According to MS0, Ca2Ni3P (R-3m) has a volume of the conventional unit cell (hexagonal axes) of 271.5 Å³ and a number of atoms in the cell of 18.
At the DFT-r2SCAN level, Cu3Ge2LiNi2S8 (P2, No. 3) shows a volume of the conventional unit cell of 291.8 Å³ and a number of formula units Z of 1.
According to DFT-r2SCAN, AlFePtRu (F-43m, No. 216) has a volume of the conventional unit cell of 218.7 Å³ and a number of atoms in the cell of 16.
According to DFT-PBEsol, Br2Fr3H (P-3m1, No. 164) has a volume of the conventional unit cell (6 atoms) of 262.4 Å³ and a volume per atom of 43.74 Å³.
At the r2SCAN+rVV10 level, As2PSr6Te (P21/c, No. 14) shows a volume of the conventional unit cell of 713.2 Å³, a number of atoms in the cell of 20 and a volume per atom of 35.66 Å³.
At the DFT-r2SCAN level, CuTiZr (I4mm, No. 107) shows a volume of the conventional unit cell (6 atoms) of 103.3 Å³.
At the DFT-HSE06 level, As2Hf5P2Zr (Amm2, No. 38) shows a volume of the conventional unit cell (20 atoms) of 389.9 Å³.
According to PET-OMat-S (machine-learned potential), AgSn2 (Fm-3m, No. 225) has a volume of the conventional unit cell of 313.2 Å³ and a number of atoms in the cell of 12.
According to DFT-r2SCAN, Sr2CaF6 (P-3m1) has a volume of the conventional unit cell of 137.2 Å³ and a number of atoms in the cell of 9.
According to rVV10, C16H10HgN4S4 (C2, No. 5) has a volume of the conventional unit cell (70 atoms) of 859.1 Å³ and a volume per atom of 12.27 Å³.
At the r2SCAN+rVV10 level, C14H18Cl4 (P21/c, No. 14) shows a volume of the conventional unit cell (72 atoms) of 722.9 Å³ and a volume per atom of 10.04 Å³.
At the DFT (LDA) level, GeHfSi3Ti (C2, No. 5) shows a volume of the conventional unit cell of 179.4 Å³ and a number of atoms in the cell of 12.
According to DFT-PBEsol, Hf3Zr3Rh4Cu2 (I4/mmm) has a volume of the conventional unit cell (24 atoms) of 405.6 Å³ and a volume per atom of 16.90 Å³.
At the DFT-r2SCAN level, Al2GaIr2PdTi3 (Amm2, No. 38) shows a volume of the conventional unit cell (18 atoms) of 273.8 Å³.
According to SCAN, Zr2WHfSi4 (Pm) has a volume of the conventional unit cell (8 atoms) of 130.0 Å³.
At the DFT-HSE06 level, As4SbY5 (Immm, No. 71) shows a volume of the conventional unit cell of 511.6 Å³ and a number of formula units Z of 2.
According to DFT-PBEsol, Au2Cl3P3Ta2 (Amm2, No. 38) has a volume of the conventional unit cell (20 atoms) of 371.8 Å³.
At the DFT-PBEsol level, LiO2Sc (P63/mmc, No. 194) shows a volume of the conventional unit cell of 98.59 Å³ and a number of atoms in the cell of 8.
According to DFT-PBEsol, LaMn2O6 (P-31m, No. 162) has a volume of the conventional unit cell (Z = 1) of 107.0 Å³.
According to DFT-PBEsol, Li2GeWSe6 (R3) has a volume of the conventional unit cell (hexagonal axes) of 655.6 Å³ and a number of atoms in the cell of 30.
According to r2SCAN+U, MgMn5O8 (I-4m2, No. 119) has a volume of the conventional unit cell of 311.6 Å³, a number of formula units Z of 2 and a volume per atom of 11.13 Å³.
At the LAK level, Ir3TiY2 (P4/mmm, No. 123) shows a volume of the conventional unit cell of 112.6 Å³, a number of atoms in the cell of 6 and a volume per atom of 18.76 Å³.
At the DFT-r2SCAN level, Na2O6TiW (P4/mmm, No. 123) shows a volume of the conventional unit cell (10 atoms) of 115.8 Å³.
At the DFT-PBEsol level, BaLaNiO6Ru (I-4, No. 82) shows a volume of the conventional unit cell (20 atoms) of 243.2 Å³ and a volume per atom of 12.16 Å³.
According to DFT-PBEsol, InNa3Se2 (Pmmm, No. 47) has a volume of the conventional unit cell (6 atoms) of 185.7 Å³.
According to DFT-PBE, PTaZr (P4/nmm, No. 129) has a volume of the conventional unit cell (6 atoms) of 104.2 Å³.
At the DFT-PBEsol level, LaNb2O8Y (C2, No. 5) shows a volume of the conventional unit cell of 308.0 Å³ and a number of atoms in the cell of 24.
According to DFT-r2SCAN, BMg6Si2 (P-62m, No. 189) has a volume of the conventional unit cell of 158.6 Å³ and a number of formula units Z of 1.
At the r2SCAN+rVV10 level, N24Si7Sn5Zn12 (P1, No. 1) shows a volume of the conventional unit cell of 549.1 Å³, a number of atoms in the cell of 48 and a volume per atom of 11.44 Å³.
At the DFT-PBEsol level, Cu5Pt3 (P4mm, No. 99) shows a volume of the conventional unit cell (Z = 1) of 103.1 Å³ and a volume per atom of 12.89 Å³.
At the DFT-r2SCAN level, CaGe2La2Pt (Pnma, No. 62) shows a volume of the conventional unit cell (24 atoms) of 630.7 Å³ and a volume per atom of 26.28 Å³.
According to DFT-r2SCAN, AlNi14V (P4/mmm, No. 123) has a volume of the conventional unit cell of 171.7 Å³ and a number of atoms in the cell of 16.